Simulation summary

## Zr3PdPt2InAl2 in Amm2, orthorhombic
r²SCAN results
volume of the unit cell (18 atoms): 329.6 Å³

## LiTlZnSe2 in C2/m, monoclinic
HSE results
conventional cell volume (20 atoms): 492.3 Å³

## Ti3FeAs2 in Pmc21, orthorhombic
r²SCAN results
unit-cell volume: 180.7 Å³
number of formula units Z: 2
volume per atom: 15.06 Å³

## SiSn in I-4m2, tetragonal
PET-OMAD-S (machine-learned potential) results
unit cell volume: 84.37 Å³
number of formula units Z: 2
volume per atom: 21.09 Å³

## AgSbS in Pnma, orthorhombic
SG4 results
volume of the conventional unit cell (Z = 4): 311.4 Å³

## Sr2NiPdSe4 in C2/m
PET-OMat-S (machine-learned potential) results
unit-cell volume: 410.5 Å³
number of formula units Z: 2
volume per atom: 25.65 Å³

## BaSrAu2S2Br2 in P4mm, tetragonal
GGA-PBEsol results
cell volume (8 atoms): 214.7 Å³

## GeGaSbSe in P3m1, trigonal
HSE06+D3(BJ) results
unit-cell volume (4 atoms): 103.3 Å³

## W4AuGeC2 in P-6m2
GGA-PBEsol results
cell volume: 107.4 Å³
number of atoms in the cell: 8
volume per atom: 13.43 Å³

## W2Fe6C in Cmmm
r²SCAN results
volume of the unit cell: 216.7 Å³
number of atoms in the cell: 18
volume per atom: 12.04 Å³

## InP3O9 (indium metaphosphate) in Cc, monoclinic
MACE-MPA-0+D3(BJ) (machine-learned potential) results
unit cell volume (52 atoms): 698.9 Å³

## LiNO2 in Imm2, orthorhombic
DFT-LDA results
cell volume V: 75.41 Å³
number of atoms in the cell: 8